{"formula": "Sc2TcAg2", "sg": "P4/mmm", "xc": "r²SCAN", "ΔE_f [eV/atom]": -0.2}
{"formula": "monoclinic In₃CdCsP₄", "sg": "No. 8", "xc": "HSEsol", "ΔE_f [eV/atom]": -0.3}
{"formula": "ZrInN2", "sg": "P4/nmm", "case": "2 + 2 superlattice", "xc": "r²SCAN", "ΔE_f [eV/atom]": -0.9}
{"formula": "Li2Ca5Hf10N16", "sg": "R-3m", "xc": "r2SCAN+rVV10", "ΔE_f [eV/atom]": -1.9}
{"formula": "cubic Hg₃PtBa₄", "sg": "No. 229", "xc": "GGA-PBEsol", "ΔE_f [eV/atom]": -0.5}
{"formula": "monoclinic CdNaKO₂", "sg": "No. 15", "xc": "r²SCAN", "ΔE_f [eV/atom]": -1.3}
{"formula": "rhombohedral AuNa₃Po₂", "sg": "No. 167", "xc": "r2SCAN+rVV10", "ΔE_f [eV/atom]": -0.7}
{"formula": "tetragonal AlK₂F₅", "sg": "No. 123", "xc": "r2SCAN0", "ΔE_f [eV/atom]": -3.6}
{"formula": "orthorhombic Ga₇Au₄Ca₃", "sg": "No. 71", "xc": "r²SCAN", "ΔE_f [eV/atom]": -0.6}
{"formula": "KAgNb2O6", "sg": "R3", "xc": "r²SCAN", "ΔE_f [eV/atom]": -2.4}
{"formula": "trigonal Si₄As₂Te₃", "sg": "No. 147", "xc": "r2SCAN+rVV10", "ΔE_f [eV/atom]": -0.1}
{"formula": "monoclinic Pt₂PdCl₆", "sg": "No. 14", "xc": "r2SCAN+rVV10", "ΔE_f [eV/atom]": -0.6}